Simulation summary

At the r²SCAN with HSE06 band edges level, N_i in N3 Nb1 Sr2 [#15] (remark: further charges may be stable) shows a ZPL position for hole capture by a center of charge -1 of 2.25 eV, a reorganisation energy λ for hole capture by a centre of charge -1 of 0.64 eV, an avg. phonon energy (h⁺ capture at q = -1) of 77 meV, a lower bound on the Huang–Rhys factor S for hole capture in charge state -1 of 8.4, a classical barrier height Eb for nonradiative h⁺ capture at q = -1 of 1.00 eV and a PL peak position for radiative hole capture by the -1 charge state of 1.60 eV.

According to DFT-HSE06, C4P2F12 [P-1] has a calculated bandgap of 5.14 eV.

According to r²SCAN+rVV10, Mn2 S6 Te1 [#12] (calculated at 300 K) has a frequency ω at which the normalized cumulative κL of 100 nm grains reaches 50% of 77 1/cm and a frequency ω at which the normalized cumulative κL of 100 nm grains reaches 90% of 164 1/cm.

According to r²SCAN+rVV10, a tetragonal Ta3B2 (111)/orthorhombic BeAl2O4 (100) stack has a smallest cross-interface atomic separation of 2.00 Å and an interface dipole potential step ΔV of 1.30 eV.